DFT results

Q: What does r²SCAN give for Ti3CoZn2 (P4/mmm, no. 123)?
A: The reflectivity (450 nm) is 51 %, the reflectivity (550 nm) is 50 %, the reflectivity (633 nm) is 50 % and the reflectivity (650 nm) is 50 %.